DFT results

With r²SCAN, we obtain for Ni3GeAs in #59 a mean atoms-in-molecules (AIM) basin volume for Ni of 10.9 Å³, a mean atoms-in-molecules (AIM) basin volume for Ge of 13.8 Å³ and a mean atoms-in-molecules (AIM) basin volume for As of 16.4 Å³.
With r²SCAN, we obtain for KCuThS3 in Cmcm a hole effective mass along the a axis of 0.91 m_0, a mh* (∥ c) of 3.3 m_0 and an effective hole mass parallel to b of 34 m_0.
With r²SCAN, we obtain for NbRh2Au in #59 a Vzz(Nb) of -1.62 ×10²¹ V/m², an EFG asymmetry (Nb) of 0.86, a Nb NQCC (absolute value) of 12.5 MHz, a highest Nb NQR frequency of 1.95 MHz and a Vzz(Rh) of -3.01 ×10²¹ V/m².
With r²SCAN+rVV10, we obtain for CsHBrCl in #46 a stiffness coefficient c11 of 16.6 GPa, a stiffness coefficient c12 of 10.4 GPa, a stiffness coefficient c13 of 9.8 GPa, a stiffness coefficient c22 of 20.4 GPa, a stiffness coefficient c23 of 13.1 GPa and a stiffness coefficient c33 of 19.1 GPa.